Calculated properties

r2SCAN+rVV10 shifted to the HSE06 gap run on C12H23Al2NO in P-1 finished: refractive index at 589 nm (at 36° from a) = 1.56, refractive index at 589 nm (at 20° from c) = 1.70, refractive index at 589 nm (at 23° from b) = 1.76
r2SCAN meta-GGA run on Cd1 K2 O2 in #60 finished: formation energy = -1.30 eV/atom
DFT-LDA run on CsY2TlSe4 in P-6m2 finished: lowest optical phonon at the zone centre (negative if imaginary) = 40.75 cm⁻¹
r2SCAN meta-GGA run on Ru1 Sr2 Zn6 in #164 finished: interband ε2 (3 eV) = 11, interband ε2 (5 eV) = 3.9
r2SCAN meta-GGA run on c-In₂O₃ finished: static dielectric constant = 10.5
r2SCAN+rVV10 run on C₁₆H₁₄O₄S₂ in #2 finished: electron mass (at 12° from [110]) = 12 m_e, electron mass (at 2° from [1−10]) = 23 m_e
DD-RSH-CAM run on wurtzite ZnSe in P63mc, F on Se's site finished: transition level above valence band (+1/-1) = 2.46 eV, transition level below conduction band (+1/-1) = 0.66 eV
HSE06 hybrid DFT run on In1 P1, gallium atom occupying a phosphorus lattice site (remark: another spin is within 0.1 eV) finished: net spin moment (charge 0) = 2 μB
HSE06 with spin–orbit coupling run on MgHg2Te3 in Cmc21, holes finished: highest power factor over relaxation time (300 K) = 4.9 ×10¹⁰ W/(m K² s), highest power factor over relaxation time (600 K) = 14 ×10¹⁰ W/(m K² s), highest power factor over relaxation time (900 K) = 25 ×10¹⁰ W/(m K² s)
GLLB-SC run on Hf2 S3 Se5 Sn2 in #8 finished: theoretical band gap = 1.48 eV
HSE06 hybrid DFT run on N2 O1 Si2 in #36, nitrogen vacancy (remark: further charges may be stable) finished: emission width at 300 K (hole capture at charge -1) = 0.81 eV
r2SCAN shifted to the HSE06 gap run on Rb2CdPu3O12 in P1 finished: theoretical onset above band gap = 0.01 eV, onset of direct absorption at 10 per μm = 2.45 eV, direct absorption at 589 nm = 0.00 per μm, efficiency of an ideal solar cell 0.5 μm thick by direct absorption = 14.1 %
r2SCAN meta-GGA run on Cu5 Ge1 in #155 finished: volume = 12.0 Å³/atom
r2SCAN meta-GGA run on Mg2ZnAl in Amm2 finished: colour CIELAB (L*) = 93, colour CIELAB (a*) = -1, colour CIELAB (b*) = 0.00, colour CIELAB (C*) = 1
r2SCAN meta-GGA run on O12 P4 Sb1 in #4 finished: energy above hull = 73 meV/atom, cohesive energy = 4.96 eV/atom, density = 2.87 g/cm³, formation energy with spin-orbit coupling = -2.005 eV/atom
r2SCAN+rVV10 run on Ba1 Gd2 Se4 in #62 finished: magnetisation = 0.20 T
r2SCAN+rVV10 run on C₃H₁₀Br₃NSn in #4 finished: elastic constant (C11) = 18.7 GPa, elastic constant (C12) = 5.8 GPa, elastic constant (C13) = 9.2 GPa, elastic constant (C22) = 18.0 GPa, elastic constant (C23) = 7.4 GPa, elastic constant (C33) = 16.4 GPa
r2SCAN+rVV10 run on Np1 Te4 Tl4 in #12 finished: sizes of spin moments (with spin-orbit coupling, Np) = 3.14 μB
r2SCAN meta-GGA run on O3 S1 Sr1 in #62 finished: elastic constant (C44) = 41.4 GPa, elastic constant (C55) = 30.7 GPa, elastic constant (C66) = 24.4 GPa
r2SCAN meta-GGA run on rocksalt LuN finished: shear modulus = 155 GPa, Young's modulus = 364 GPa
r2SCAN meta-GGA run on Li2MoO4 in Fd-3m finished: electron effective mass = 2.34 m_e
r2SCAN meta-GGA run on BaLa2Ti3O10 in Cmcm finished: energy above hull = 0.0 meV/atom, cohesive energy = 6.84 eV/atom, density = 5.60 g/cm³
r2SCAN+D3(BJ)-ATM run on C₄H₅IN₂O in #2, -4.5% (010) biaxial strain finished: theoretical band gap = 3.63 eV
r2SCAN meta-GGA run on Cu1 Rh1 Zr4 in #123 finished: field gradient Vzz (Rh) = -3.15 ×10²¹ V/m², field gradient's asymmetry (Rh) = 0.00, field gradient Vzz (Cu) = -4.08 ×10²¹ V/m², field gradient's asymmetry (Cu) = 0.00, quadrupole coupling size (Cu) = 21.7 MHz, highest NQR line (Cu) = 10.9 MHz